Simulation summary

According to r²SCAN+U, VNbSr4O8 (space group Cmmm) has an E_hull of 0.0 meV atom⁻¹ and a mass density of 5.25 g/cm³.
At the r²SCAN level, AlIn4Ag3Ba2 (space group P-4m2) shows an EFG Vzz (Ba) of 3.46 ×10²¹ V/m², an asymmetry parameter of the electric field gradient at Ba of 0.43, a magnitude of the Ba quadrupole coupling constant of 19.7 MHz, a highest pure quadrupole resonance frequency of barium of 10.2 MHz, an EFG Vzz (Al) of -1.10 ×10²¹ V/m² and an asymmetry parameter of the electric field gradient at Al of 0.00.
According to r²SCAN, CoNi3 (space group Imm2) has a shortest Co–Co bond length of 2.45 Å and a shortest Ni–Ni bond length of 2.45 Å.
According to r²SCAN+rVV10 shifted to the HSE06 gap, Si3PH9 (space group P21/c) has a principal refractive index at 589 nm (axis inclined 33° to c) of 1.82, a refractive index at 589 nm for light polarized along b of 1.87 and an index of refraction at 36° to the a-axis for a wavelength of 589 nm of 1.88.
According to r²SCAN, Al2Pd8Fe (space group C2/m) has an EFG Vzz (Fe) of -4.85 ×10²¹ V/m², an asymmetry parameter of the electric field gradient at Fe of 0.43, an EFG Vzz (Al) of -1.05 ×10²¹ V/m², an asymmetry parameter of the electric field gradient at Al of 0.71, a magnitude of the Al quadrupole coupling constant of 3.74 MHz and a highest pure quadrupole resonance frequency of aluminum of 1.04 MHz.
According to HSE, a F–O defect pair (F(O)–O(i)) in corundum (alumina) (remark: the host may rearrange around F_O–O_i(+2); the host may rearrange around F_O–O_i(+1)) has a double donor level (2+/+) above Ev of 0.90 eV and a double donor level (2+/+) below Ec of 7.20 eV.
According to r²SCAN+U, CrMgY2O6 (space group P-1) has a mean Cr spin magnetic moment including the spin polarization it induces of 2 Bohr magnetons.
At the r²SCAN level, IrHfBiO6 (space group P-31c) shows an EFG Vzz (O) of 8.21 ×10²¹ V/m², an asymmetry parameter of the electric field gradient at O of 0.36, a magnitude of the O quadrupole coupling constant of 5.08 MHz and a highest pure quadrupole resonance frequency of oxygen of 1.49 MHz.
At the r²SCAN level, Ti3TaAl2C2 (space group P3m1) shows a G of 130 GPa and a Young's modulus E of 307 GPa.
According to r²SCAN+rVV10, PuLiKSe3 (space group Cmcm) has an avg. Bader vol. (K) of 21.8 Å^3, an avg. Bader vol. (Li) of 3.5 Å^3, an avg. Bader vol. (Pu) of 20.1 Å^3 and an avg. Bader vol. (Se) of 38.1 Å^3.
According to r²SCAN, PbPa2O6 (space group P-3m1) has an average self-force constant of Pb of 81 N/m, an average self-force constant of Pa of 386 N/m and an average self-force constant of O of 148 N/m.
According to r²SCAN+U, CoPtGa2O6 (space group I212121) has a mean atomic volume of 10.9 Å³ per atom.
According to rev-vdW-DF2, MnFeSe2 (space group P-4m2) has a magnetization M of 0.74 μ_B/atom.
At the r²SCAN level, Al4PbBaO8 (space group Imm2) shows an E_hull of 17 meV atom⁻¹, a cohesive energy of 6.01 eV/atom, a mass density of 4.91 g/cm³ and a formation enthalpy with spin-orbit coupling of -2.989 eV/atom.
According to DFT-LDA, InTe2 (space group P63/mmc) (remark: doubtful: it includes the strain energy of another functional's geometry) has a relative energy E_rel (reference: Cmcm structure) of 130.9 meV atom⁻¹.
At the r²SCAN+U level, ScFeF6 (space group R-3) shows a per cent change in a-axis length for a unit-cell volume change of 1 per cent of 0.53 and a percentage lattice strain Δc/c at 1% volume dilatation of -0.06.
At the r²SCAN+rVV10 level, RaHgO2 (space group R-3m) shows a ΔE(VB1–VB2) of 0.00 eV.
According to r²SCAN, Pt2Ni5Mn (space group Pbam) has a formation energy from the elements of -0.21 eV/atom.
According to r²SCAN+rVV10, Rb2PuSnSe4 (space group P2/m) has a NN Pu–Se separation of 2.83 Å, a NN Sn–Se separation of 2.95 Å and a NN Rb–Se separation of 3.39 Å.
At the EV93 level, S substituting for Cl in Fr2ScAgCl6 (space group I4/mmm) (1 in 18) shows a theoretical maximum gap around the Fermi energy of 2.944 eV and a theoretical energy gap between occupied and unoccupied states of 0.000 eV.
According to HSE, ScAl7C32N16H32Br24 (space group C2) has a theoretical band gap with SOC of 3.52 eV.
At the r²SCAN level, NbCa2O3N (space group Cmc21) shows a refractive index na (E ∥ a) of 1.981, an index of refraction for b-polarized light of 2.156 and a refractive index for polarisation parallel to the c-axis of 2.191.
At the r²SCAN level, Ba4CaB3N6 (space group Im-3m) shows a compression modulus of 76 GPa.
At the r²SCAN level, AlCdAsSe (space group R3m) shows a Fröhlich α for holes of 0.58 and a Fröhlich α for electrons of 0.27.
According to r²SCAN with HSE06 band edges, Cl incorporated on the O sublattice in gallium vanadate (GaVO4) (space group C2/m) (4i site at (0.14, 0, 1.0)) (remark: further charges may be stable) has an unpaired electron count at charge +1 of 0.00 and an unpaired electron count at charge 0 of 1.
According to r²SCAN with spin–orbit coupling, conduction-band electrons in PbBa2 (space group Pnma) (remark: The undoped crystal's own electrons and holes change the coefficient by 10 μV/K or more up to 10¹⁸ per cm³ at 300 K, up to 10¹⁹ at 600 K and up to 10²⁰ at 900 K, and the second set's often at heavier doping and lower temperature too. Those values hang on the gap, and on giving electrons and holes the same relaxation time. r2SCAN usually makes a gap too narrow) has a peak τ-scaled power factor σS²/τ at 300 K under the constraint abs(S) ≥ 100 μV K⁻¹ of 2.4 ×10¹⁰ W/(m K² s) and a peak τ-scaled power factor σS²/τ at 600 K under the constraint abs(S) ≥ 100 μV K⁻¹ of 8.9 ×10¹⁰ W/(m K² s).
At the rMS-RPBEl level, PbSn3Ru2 (space group Fmm2) shows a formation energy from the elements of -0.05 eV/atom.
At the r²SCAN+rVV10 level, LaCrSe3 (space group Pnma) shows a magnetization M of 0.00 μ_B/atom.
According to HSE, InKTe2 (110) (space group I4/mcm) (terminated by a half-occupied layer of K over Te, from the bulk band edges) has a CBM depth below vacuum of 2.08 eV.
According to r²SCAN+rVV10 shifted to the HSE06 gap, C13H16O2 (space group P21) has a threshold energy for direct absorption of 1 per micrometer of 4.50 eV, a theoretical absorption edge offset above Eg of 0.14 eV, a threshold energy for direct absorption of 10 per micrometer of 5.01 eV, a coefficient of direct absorption for 589 nm light of 0.00 per μm and a limiting efficiency of a 0.5-micrometre-thick solar cell based on the direct absorption spectrum of 0.0 %.
According to r²SCAN, GaInZr2 (space group Cmmm) has a mass density of 7.471 g/cm³, a ⟨dNN⟩ of 3.053 Å, a lattice parameter along the a axis of 6.162 Å, a lattice parameter b of 8.520 Å, a lattice parameter c of 3.107 Å and a mean Ga–neighbor distance (12 nearest neighbors) of 3.067 Å.
According to HSE06 with spin–orbit coupling, electrons in MgTe (space group R3m) has a Seebeck coefficient S at T = 900 K and doping concentration 1e+18 cm⁻³ of -449 uV/K, a Seebeck coefficient S at T = 900 K and doping concentration 1e+19 cm⁻³ of -263 uV/K and a Seebeck coefficient S at T = 900 K and doping concentration 1e+20 cm⁻³ of -158 uV/K.